Calculated properties

Ba2Au3Si in Pmm2 by r2SCAN => electric field gradient V_zz at Si -1.63 ×10²¹ V/m², η_Q(Si) 0.60
Y4GeAsTe2 in P2/m by r2SCAN+rVV10 => electric field gradient V_zz at Ge 0.92 ×10²¹ V/m², η_Q(Ge) 0.36, magnitude of the Ge quadrupole coupling constant 4.38 MHz, max. NQR freq. (Ge) 0.722 MHz, electric field gradient V_zz at As 1.01 ×10²¹ V/m², η_Q(As) 0.90